Computed values

In3PSb2 [No. 25] by r²SCAN => volume of the conventional unit cell 381.9 Å³, number of atoms in the cell 12, volume per atom 31.83 Å³